| Compound | Space group | Theory | μ_0M_s [T] | Spin polarization at the Fermi level [%] |
|---|---|---|---|---|
| HfMnCo2 | P4/mmm | r²SCAN | 1.08 | 45 |